Computed values

AuBiOSe in Cmme; MACE-MPA-0 (machine-learned potential); volume of the unit cell (Z = 4): 323.3 Å³
SrFeRhP2 in I-4m2; SevenNet-0 (machine-learned potential); volume of the unit cell (10 atoms): 179.2 Å³; volume per atom: 17.92 Å³
F6InLiRb2 in Fm-3m; hybrid DFT (HSE06); volume of the unit cell: 606.2 Å³; number of formula units Z: 4
C5MoSi4 in P3m1; PET-OMAD-S (machine-learned potential); volume of the unit cell: 107.9 Å³; number of atoms in the cell: 10
BaGa6 in P4/mmm; hybrid DFT (HSE06); volume of the unit cell: 156.9 Å³; number of formula units Z: 1
Al2GaIn3P6 in Cm; DFT (PBEsol); volume of the unit cell (24 atoms): 545.4 Å³; volume per atom: 22.72 Å³
BeMgTe2 in I-42d; r2SCAN+U; volume of the unit cell (Z = 4): 444.2 Å³
PrCoSi in P4/nmm; PET-OMat-S (machine-learned potential) (remark: doubtful: it relaxed to a cell whose proportions differ from the given one's by over 8%); volume of the unit cell: 117.0 Å³; number of formula units Z: 2